| compound | space group | case | theory | result |
|---|---|---|---|---|
| AsSnTe3 | R3m | wavelength: 633, thickness: 10 | r2SCAN | b* color value (+ yellow, − blue) -6; metric chroma (C*) 6; flat-surface absorptance averaged over the solar spectrum 35 %; luminous transmittance in daylight (10 nm film) 10 %; spectral bandwidth of optical hyperbolicity 0.00 eV; reflectance difference between polarizations at 633 nm 1 points |
| Li5Be12Al12 | I-43m | wavelength: 1240, thickness: 10 | r2SCAN | b* color value (+ yellow, − blue) -3; metric chroma (C*) 3; flat-surface absorptance averaged over the solar spectrum 34 %; luminous transmittance in daylight (10 nm film) 9 %; spectral bandwidth of optical hyperbolicity 0.00 eV; reflectance difference between polarizations at 1240 nm 0 points |
| Mn-Ni-Be-Al compound Mn3Ni2Be20Al5 | C2 | wavelength: 633, thickness: 10 | r2SCAN | b* color value (+ yellow, − blue) 2; metric chroma (C*) 2; flat-surface absorptance averaged over the solar spectrum 49 %; luminous transmittance in daylight (10 nm film) 23 %; spectral bandwidth of optical hyperbolicity 0.00 eV; reflectance difference between polarizations at 633 nm 3 points |